DFT results

Within r2SCAN+U, kotoite-type Ni₃(BO₃)₂ is found to have an electron density of states mass of 20 m_e, an effective density of conduction states at 300 K of 2.3e+21 per cm³, a distance to the next conduction band of its spin of 0.00 eV, a hole mass of 4.4 m_e, a hole density of states mass of 4.2 m_e and an effective density of valence states at 300 K of 2.1e+20 per cm³.